{"formula": "anticotunnite Li2S", "xc": "DFT-r2SCAN", "electric field gradient Vzz at S [×10²¹ V/m²]": 0.43, "EFG asymmetry (S)": 0.47, "magnitude of the S quadrupole coupling constant [MHz]": 0.726, "highest zero-field quadrupole resonance frequency of the S nuclei [MHz]": 0.376}
{"formula": "BaSiP2O8", "sg": "C2/m", "xc": "DFT (LDA)", "harmonic average of the effective mass of holes over crystal directions [m_0]": 1.950}
{"formula": "SrCaNCl", "sg": "R3m", "xc": "HSE06+BSE", "lowest direct exciton binding energy [eV]": 0.527, "excitation energy of the lowest-lying bright excitonic state [eV]": 2.629}
{"formula": "Hf2Se3Te", "sg": "Pm", "xc": "r2SCAN+rVV10", "calculated occupied-unoccupied gap [eV]": 0.168}
{"formula": "DyAlCO", "sg": "R-3m", "case": "no spin", "xc": "DFT-r2SCAN", "volume per atom [A^3/atom]": 13.3}
{"formula": "LuTa2Ge2", "sg": "I4/mmm", "xc": "DFT-PBEsol", "lowest optical-branch frequency at the BZ center (negative for an imaginary mode) [cm⁻¹]": 92.05}
{"formula": "La3CF5", "sg": "C2/c", "xc": "DFT-r2SCAN", "me* (DOS) [m_0]": 4.2, "effective density of states in the conduction band at 300 K [per cm³]": 2.2e+20, "E_CB2 − E_CB1 [eV]": 0.02, "mh [m_0]": 9.6, "mh* (DOS) [m_0]": 6.7, "Nv at 300 K [per cm³]": 4.3e+20}
{"formula": "Mg3MnTa3N8", "sg": "R-3m", "xc": "DFT-r2SCAN", "volume per atom [A^3/atom]": 10.7}